Formula & Space group & Case & Theory & Lattice specific heat at 298 K in the harmonic approximation (r2SCAN) [J/(mol K)] & experimental value \\
\hline
Tm(OH)$_{3}$ & P1 & - & r2SCAN, harmonic, at constant volume & 101.5 & - \\
Nd$_{2}$SbTe$_{3}$ & P$\bar{4}$m2 & - & r2SCAN+rVV10, harmonic, at constant volume & 146.4 & - \\
LiSi8 & P-6m2 & - & r2SCAN, harmonic, at constant volume & 184.5 & - \\
SrBr$_{2}$ & C2/m & - & r2SCAN, harmonic, at constant volume & 73.2 & SrBr2 (P4/n): heat capacity 75.3 J/(mol K) (298 K) \\
LiCa$_{2}$Zn & Fm$\bar{3}$m & - & r2SCAN, harmonic, at constant volume & 94.8 & - \\
IrSbP & P21/c & element: Sb & r2SCAN, harmonic, at constant volume & 66.9 & - \\
YCu$_{3}$Al$_{4}$O$_{12}$ & Im$\bar{3}$ & - & r2SCAN, harmonic, at constant volume & 342 & - \\
Ba$_{2}$Pb & Pnma & element: Ba & r2SCAN, harmonic, at constant volume & 74.1 & - \\
Mo3Te4 & R-3 & element: Te & r2SCAN+rVV10, harmonic, at constant volume & 165.9 & - \\
PdPtI$_{4}$ & R$\bar{3}$ & - & r2SCAN+rVV10, harmonic, at constant volume & 145.8 & - \\
RbIr2P2 & I4/mmm & element: Ir & r2SCAN, harmonic, at constant volume & 113.0 & - \\
Zr2Si & I4/mcm & - & r2SCAN, harmonic, at constant volume & 68.1 & - \\